{"compound": "ordered Cd0.5Zn0.375Hg0.125Se0.5Te0.5", "space_group": "Cm", "method": "r2SCAN", "remark": "doubtful: it includes the strain energy of another functional's geometry", "E_form [eV/atom]": -0.6}